crystal  symmetry  case  theory  remark  result
yttrium gallium oxide (Y₄Ga₂O₉)  P2₁/c  Y vacancy, on the 4e position, fractional coordinates 0.41, 0.63, 0.06  r2SCAN with HSE06 band edges  further charges may be stable  unpaired-electron count n_unp at a net charge of +3 0.00; unpaired-electron count n_unp at a net charge of +2 1; unpaired-electron count n_unp at a net charge of +1 0.00; unpaired-electron count n_unp at a net charge of -2 1; unpaired-electron count n_unp at a net charge of -3 0.00
calcium platinum antimonide (CaPt₅Sb₂)  Immm  -  r2SCAN meta-GGA  -  ΔEf -0.49 eV/atom
Cs₄KLiGa₂F₁₂  R-3m  -  r2SCAN meta-GGA  -  F_vib including zero-point energy at 50 K 41 meV atom⁻¹; F_vib including zero-point energy at 100 K 36 meV atom⁻¹; F_vib including zero-point energy at 200 K 18 meV atom⁻¹; F_vib including zero-point energy at 298 K -10 meV atom⁻¹; F_vib including zero-point energy at 600 K -137 meV atom⁻¹; F_vib including zero-point energy at 1000 K -364 meV atom⁻¹
Ba₂RhOF₆  Cc  -  HSE06 hybrid DFT  -  maximum absolute site-projected moment within O spheres 0.42 Bohr magnetons
Ra(100) [Im-3m]/CaMoO₄(001) [I4₁/a] interface  -  -  r2SCAN+rVV10  this method failed a lab check: work of separation  work of separation (WoS) 0.794 J/m²
Ac₂SeH₄  R-3m  -  r2SCAN meta-GGA  doubtful  conduction-band effective mass 0.98 mₑ
La2Y2Sn2O  I4/mmm  -  DFT (PBEsol)  -  bulk elastic modulus 74 GPa
bismuth tantalum oxide (BiTa₇O₁₉)  P-6c2  -  r2SCAN meta-GGA  -  self-trapped electron level depth 0.56 eV; electron self-trapping energy 0.20 eV
niobium cobalt boride (NbCo₂B₂)  I4/mmm  -  r2SCAN meta-GGA  -  mean net atomic charge of Nb from Bader analysis 1.60 e; mean net atomic charge of Co from Bader analysis -0.18 e; mean net atomic charge of B from Bader analysis -0.62 e
indium tin telluride (In₄SnTe₅)  I4/mmm  -  r2SCAN+rVV10  -  free-carrier plasma frequency 4.94 eV; Fermi-surface rms average of vF 8.15 ×10⁵ m/s; resistivity–mean free path product (ρλ) 17.4 ×10⁻¹⁶ Ω m²; lowest plasma frequency ωp 4.78 eV; maximum plasma frequency 5.24 eV; ρλ along the most favorable axis 16.5 ×10⁻¹⁶ Ω m²
intermetallic Mg₃RhCu₂  P4/mmm  -  optB88-vdW  -  DOS within ~0.2 eV of EF 0.337 states/eV per atom
Y₃Ge₆N₁₁  P4bm  -  r2SCAN shifted to the HSE06 gap  -  long-wavelength index of refraction 2.23; ε_inf 4.98; refractive index at 589 nm 2.30; birefringence Δn at long wavelengths 0.013; birefringence at 589 nm 0.016; Abbe number 26
C5H12AlN  P21/c  -  r2SCAN+rVV10  -  bulk elastic modulus 10 GPa
AlGeS  R-3m  n-type conduction  HSE06+SOC  -  thermopower S with 1e+18 carriers/cm³ at 300 K -560 μV/K; thermopower S with 1e+19 carriers/cm³ at 300 K -362 μV/K; thermopower S with 1e+20 carriers/cm³ at 300 K -172 μV/K; thermopower S with 1e+21 carriers/cm³ at 300 K -48 μV/K
intermetallic Mo₂Pd₃Pt₂  C2/m  -  r2SCAN meta-GGA  -  ε″ (interband, 3 eV) 23; ε″ (interband, 5 eV) 6.9
barium gallium germanide (Ba₃GaGe₃)  Imm2  -  r2SCAN meta-GGA  -  average Bader volume of Ba 30.7 Å3; average Bader volume of Ga 24.5 Å3; average Bader volume of Ge 32.9 Å3